Within r2SCAN, SnGa5 (Immm) is found to have an ε_1 at 633 nm of -48 and an imaginary part of the dielectric function at 633 nm of 25.
TiNiSb (F-43m) was studied in r2SCAN, where its ε_1 at 633 nm equals 19 and its imaginary part of the dielectric function at 633 nm equals 11.
Hf2ZrCu6 (P6/mmm) was studied in r2SCAN, where its ε_1 at 633 nm equals -14 and its imaginary part of the dielectric function at 633 nm equals 26.
GaZn2Pt (C2/m) was studied in r2SCAN, where its ε_1 at 633 nm equals 2.6 and its imaginary part of the dielectric function at 633 nm equals 19.
Within r2SCAN, Au3Zn2Al (Cmmm) is found to have an ε_1 at 633 nm of -18 and an imaginary part of the dielectric function at 633 nm of 24.
Pd6SrAs2 (P4/mmm) was studied in r2SCAN, where its ε_1 at 633 nm equals -5.0 and its imaginary part of the dielectric function at 633 nm equals 16.
Within r2SCAN, Ni2ScGe3 (I4/mmm) is found to have an ε_1 at 633 nm of 2.1 and an imaginary part of the dielectric function at 633 nm of 20.
Within r2SCAN, ZnAuRhTa (P4mm) is found to have an ε_1 at 633 nm of -6.4 and an imaginary part of the dielectric function at 633 nm of 20.
Pt2Sc3La (Pmc2_1) was studied in r2SCAN, where its ε_1 at 633 nm equals -3.5 and its imaginary part of the dielectric function at 633 nm equals 17.
Sr2Cu4SnAs3 (P-4m2) was studied in r2SCAN, where its ε_1 at 633 nm equals 3.8 and its imaginary part of the dielectric function at 633 nm equals 5.8.
Within r2SCAN, Al5Pd3Sr (Cmcm) is found to have an ε_1 at 633 nm of -11 and an imaginary part of the dielectric function at 633 nm of 11.
Ir3NiLa4 (Pmm2) was studied in r2SCAN, where its ε_1 at 633 nm equals 3.1 and its imaginary part of the dielectric function at 633 nm equals 29.
Within r2SCAN, YRhAgIn (F-43m) is found to have an ε_1 at 633 nm of -3.8 and an imaginary part of the dielectric function at 633 nm of 11.
Within r2SCAN, SnIn2ZnBa (Imm2) is found to have an ε_1 at 633 nm of -1.6 and an imaginary part of the dielectric function at 633 nm of 23.
GaSrSb (Pnma) was studied in r²SCAN+rVV10, where its ε_1 at 633 nm equals 11 and its imaginary part of the dielectric function at 633 nm equals 16.
Within r2SCAN, ZnTa4Ge (P4/mcc) is found to have an ε_1 at 633 nm of 8.1 and an imaginary part of the dielectric function at 633 nm of 24.
Within r2SCAN, Pd2IrCa8 (C2/m) is found to have an ε_1 at 633 nm of -5.8 and an imaginary part of the dielectric function at 633 nm of 9.1.
CuMg3Y2 (R-3m) was studied in r2SCAN, where its ε_1 at 633 nm equals -8.7 and its imaginary part of the dielectric function at 633 nm equals 9.4.
Within r2SCAN, Sn6Cu3Y2 (I4mm) is found to have an ε_1 at 633 nm of -7.2 and an imaginary part of the dielectric function at 633 nm of 21.
Ru3FeTa4 (I4/mmm) was studied in r2SCAN, where its ε_1 at 633 nm equals 9.2 and its imaginary part of the dielectric function at 633 nm equals 22.
CuHf2N (Cmcm) was studied in r2SCAN, where its ε_1 at 633 nm equals -1.9 and its imaginary part of the dielectric function at 633 nm equals 24.
Within r2SCAN, BiPd5Sc6 (Immm) is found to have an ε_1 at 633 nm of -1.8 and an imaginary part of the dielectric function at 633 nm of 7.6.
InIrMg (P4_2/mmc) was studied in r2SCAN, where its ε_1 at 633 nm equals -2.8 and its imaginary part of the dielectric function at 633 nm equals 5.5.
Sn3FeSr (I4mm) was studied in r2SCAN, where its ε_1 at 633 nm equals 1.1 and its imaginary part of the dielectric function at 633 nm equals 24.